Calculated properties

| Crystal | Space group | System | Theory | Remark | Result |
|---|---|---|---|---|---|
| C₂H₁₂N₆O₆S₂Zn | #43 | (100) face, outermost layer H, subsurface N (out of NO), 2 H (out of H₃N), CNS (out of CNSO), O (out of CNSO), O, H, HN (out of H₃N), O (out of NO), H, ZnH₂ and NO, from the bulk band edges | HSE06 hybrid DFT | - | E_vac − E_VBM 6.70 eV |
| CrSnSbO₆ | #102 | (110) face | r2SCAN+U | - | E_vac − E_VBM 6.58 eV |
| ternary skutterudite Rh₂Ge₃Se₃ | #148 | Se vacancy, Wyckoff position 18f (0.02, 0.19, 0.33), at the chemical potential limit most favorable to the defect | r2SCAN with HSE06 band edges | - | formation energy (charge +2, Fermi level at VBM) 2.63 eV; formation energy (charge +1, Fermi level at VBM) 2.60 eV; formation energy (charge 0, Fermi level at VBM) 2.53 eV; formation energy (charge -1, Fermi level at VBM) 3.24 eV |
| Ba₈IrPdAu₂ | #10 | - | r2SCAN meta-GGA | - | computed band gap with SOC 0.00 eV |
| Ba₂Ga₃Te₆O₁₆F₅ | #127 | - | r2SCAN meta-GGA | - | mn* parallel to the (001) plane 0.41 m_e |
| Co₈₂Nb₁₈ amorphous alloy | - | - | r2SCAN meta-GGA | a learned potential made the glass | ρ 8.90 g/cm3 |
| Ni₁₄PtZn | #38 | - | r2SCAN meta-GGA | - | electric field gradient Vzz at Zn -2.77 ×10²¹ V/m²; Zn quadrupolar coupling constant CQ (absolute value) 8.16 MHz; highest pure quadrupole resonance frequency of zinc 2.43 MHz |
| C₁₂H₄I₄O₂S₄ | #2 | - | optB88-vdW | doubtful: it includes the strain energy of another functional's geometry | ΔHf -0.01 eV/atom |
| Ta6O13(TeO3)2 | P63/m | W on Ta's site | DD-RSH-CAM | - | transition level ε(1+/0) measured from the VBM 3.30 eV; transition level ε(1+/0) measured down from the CBM 1.98 eV; transition level ε(0/1-) measured from the VBM 4.11 eV; transition level ε(0/1-) measured down from the CBM 1.17 eV |
| Cu₂GaAlTe₄ | #121 | - | r2SCAN+rVV10 | - | mn* parallel to the (001) plane 0.19 m_e; conduction-band effective mass along c 0.28 m_e |
| Pd3Au4Cu | C2/m | - | PET-MAD-S 1.6 (machine-learned potential) | - | bulk modulus K 137 GPa |
| Ge2TeSe | Pmc21 | electrons | HSE06+SOC | - | maximum S²σ/τ at 300 K 8.4 ×10¹⁰ W/(m K² s); maximum S²σ/τ at 600 K 29 ×10¹⁰ W/(m K² s); maximum S²σ/τ at 900 K 63 ×10¹⁰ W/(m K² s) |
| RhSF | #156 | substitutional Ni impurity at the Rh site | HSE06 hybrid DFT | - | transition level ε(1+/0) measured from the VBM 0.14 eV; transition level ε(1+/0) measured down from the CBM 1.90 eV; transition level ε(0/1-) measured from the VBM 0.87 eV; transition level ε(0/1-) measured down from the CBM 1.17 eV |
| Sr₄AlNbO₈ | #14 | (001) face, outermost layer Sr, subsurface O, from the bulk band edges | HSE06 hybrid DFT | - | E_vac − E_VBM 4.18 eV |
| Cu₂CdSnTe₂S₂ | #42 | holes | r2SCAN+SOC | The undoped crystal's own electrons and holes change the coefficient by 10 μV/K or more up to 10¹⁹ per cm³ at 300 K, up to 10²⁰ at 600 K and up to 10²⁰ at 900 K, and the second set's often at heavier doping and lower temperature too. Those values, of which some even have their sign reversed, hang on the gap, and on giving electrons and holes the same relaxation time. r2SCAN usually makes a gap too narrow. HSE06 gives these bands a gap of 0.53 eV | maximum S²σ/τ at 300 K 13 ×10¹⁰ W/(m K² s); maximum S²σ/τ at 600 K 35 ×10¹⁰ W/(m K² s); maximum S²σ/τ at 900 K 54 ×10¹⁰ W/(m K² s) |
| Ag₂Au₇Al₂ | #44 | - | r2SCAN meta-GGA | - | intraband plasma frequency 6.20 eV; Fermi velocity vF (rms) 9.61 ×10⁵ m/s; ρ0λ product 12.9 ×10⁻¹⁶ Ω m²; smallest intraband plasma frequency 5.62 eV; max. plasma freq. 6.60 eV; product of resistivity and electron mean free path along the most favourable axis 11.8 ×10⁻¹⁶ Ω m² |
| Co₂Pd₂Ni₃ | #44 | - | EAM (force field) | - | lowest optical phonon frequency at Γ (imaginary shown as negative) 58.70 1/cm |
| Cu₂InBS₄ | #82 | - | r2SCAN meta-GGA | - | ion-clamped dielectric constant 7.72; ε_ionic 2.55; RI 2.78; birefringence Δn 0.020; normal-incidence reflectance below the band gap 0.222; electronic polarisability 23.1 Å³ per formula unit |
| KI₂ | #12 | - | r2SCAN+rVV10 | - | Pugh's ratio B/G 2.23; longitudinal acoustic velocity 2.21 km s⁻¹; transverse elastic wave velocity vt 1.17 km s⁻¹; mean sound speed 1.31 km s⁻¹; characteristic Debye temperature Θ 109 K; κph,min 0.20 W/m-K |
| interface of GaP₀.₁₈₇₅Sb₀.₈₁₂₅ with InAs₀.₄₃₇₅P₀.₅₆₂₅ on a (001) Al₀.₀₆₂₅Ga₀.₉₃₇₅Sb substrate | - | - | HSE06+SOC | - | conduction-band edge of InAs₀.₄₃₇₅P₀.₅₆₂₅ above that of GaP₀.₁₈₇₅Sb₀.₈₁₂₅ -0.431 eV; valence-band edge of GaP₀.₁₈₇₅Sb₀.₈₁₂₅ above that of InAs₀.₄₃₇₅P₀.₅₆₂₅ 0.615 eV; computed band gap Eg of GaP₀.₁₈₇₅Sb₀.₈₁₂₅ 0.454 eV; computed band gap Eg of InAs₀.₄₃₇₅P₀.₅₆₂₅ 0.638 eV |
| Rh₅Zn₂GeB₂ | #127 | - | r2SCAN meta-GGA | - | absorption cross section per unit volume of a small sphere in water from 400 to 700 nm 15 μm²/μm³; absorption cross section per unit volume of a small sphere in water from 700 to 1350 nm 5.3 μm²/μm³ |
| MoP/AlN(101̄0) Schottky junction | - | - | r2SCAN with HSE06 band edges | this method failed its lab check | n-type SBH 2.18 eV; p-type SBH 3.43 eV |
| CsAt₂ | #139 | - | r2SCAN+rVV10 | - | electric field gradient Vzz at Cs 1.89 ×10²¹ V/m²; EFG asymmetry parameter η at the Cs site 0.01; Cs quadrupolar coupling constant CQ (absolute value) 0.156 MHz; highest pure quadrupole resonance frequency of cesium 0.034 MHz |
| Eu₈In₃ | #2 | - | r2SCAN meta-GGA | metallic, and in good metals electrons carry most of the heat | Pugh's ratio B/G 1.68; longitudinal acoustic velocity 2.50 km s⁻¹; transverse elastic wave velocity vt 1.44 km s⁻¹; mean sound speed 1.60 km s⁻¹; characteristic Debye temperature Θ 145 K; κph,min 0.28 W/m-K |